Simulation summary

crystal, symmetry, system, method, remark, result
MgGe₂Br₆, C2/m, -, r²SCAN+rVV10, -, E_exf per unit area 12.0 meV/Å²; energy per atom required to isolate a layer from the bulk 54 meV/atom; monolayer ionization energy 6.55 eV; monolayer electron affinity 3.63 eV
intermetallic Ni₅Pt₄Cu, C2/m, -, r²SCAN, -, atomic volume 13 Å³/atom
actinium aluminum chromium oxide (Ac₄Al₃CrO₁₂), P4/mmm, -, r²SCAN, -, "maximum local magnetic moment 2.29 μB; lowest energy among non-FM spin configurations, referenced to FM -115 meV per magnetic atom"
intermetallic Sc₃MgAg, Cmcm, -, r²SCAN, "metallic, and in good metals electrons carry most of the heat", Pugh's ductility index (B/G) 2.04; longitudinal sound velocity 5.10 km/s; shear-wave speed c_s 2.78 km/s; v_m 3.10 km/s; θ_D 329 K; theoretical minimum κ_L 0.75 W/m-K
intermetallic PdPtBe₄, F222, -, r²SCAN, -, theoretical energy gap 0.0 eV
Ba3InTc2O9, P63/mmc, -, r²SCAN, -, indium electric field gradient (V_zz) 0.85 ×10²¹ V/m²; In-site field-gradient asymmetry parameter 0.00; absolute value of the nuclear quadrupole coupling constant of indium 15.9 MHz; highest nuclear quadrupole resonance frequency of indium 2.65 MHz; technetium electric field gradient (V_zz) -2.32 ×10²¹ V/m²; Tc-site field-gradient asymmetry parameter 0.00
strontium platinum oxide (Sr₃Pt₂O₆), C2/c, "(010) slab, terminated by a half layer of Pt, with PtO₄ beneath, from the bulk band edges", r²SCAN, -, surface ionization energy 5.6 eV
Sr₃Ca₃As₄P₂, P6̄2m, -, r²SCAN+rVV10 and r²SCAN, -, maximum longitudinal piezoelectric stress coefficient 0.15 C/m2; maximum longitudinal piezoelectric coefficient d_33* 2.8 pC/N; maximum shear piezoelectric charge constant 5.6 pC/N; magnitude of the hydrostatic piezoelectric coefficient d_h 0.0 pC/N; longitudinal piezoelectric g constant maximised over direction 32.4 mV m/N; maximum k_t² 0.3 %
Zr₄Bi₂AsP, P3̄m1, -, r²SCAN, -, B_0 110 GPa
indium aluminum bismuth antimonide (InAl₄Bi₂Sb₃), C2, -, HSE06+D3, -, atomic volume 30 Å³/atom
VHP2O7, P21, -, r²SCAN+U shifted to the HSE06 gap, -, RI (long-wavelength limit) 1.65; clamped-ion dielectric permittivity ε(∞) 2.72; refractive index at 589 nm 1.67; optical anisotropy Δn in the long-wavelength limit 0.077; refractive-index anisotropy at 589 nm 0.088; V_d 37
francium lithium hydride (Fr₂LiH₃), Cmcm, -, r²SCAN+rVV10, -, formation energy relative to the convex hull 20 meV/atom; mass density 5.15 g/cm³; formation energy per atom including spin-orbit coupling -0.295 eV atom⁻¹
barium lead selenide (BaPb₄Se₅), I4/m, -, r²SCAN+rVV10, -, atomic volume 30 Å³/atom
potassium ruthenium oxide (K₃RuO₅), P3₁21, -, r²SCAN, -, depth of the other spin channel's band edge below the valence band maximum 0.04 eV; spin splitting between the conduction band edges 0.00 eV
strontium lanthanum oxide (Sr₃LaO₄), C2/m, -, SOGGA, -, density of states within about 0.4 eV of the Fermi energy 0.209 states/eV per atom
zinc phosphide (ZnP), P1̄, -, r²SCAN, -, Zn 3d projected DOS at the Fermi level (states/eV per Zn atom) 0.001; P 3p projected DOS at the Fermi level (states/eV per P atom) 0.017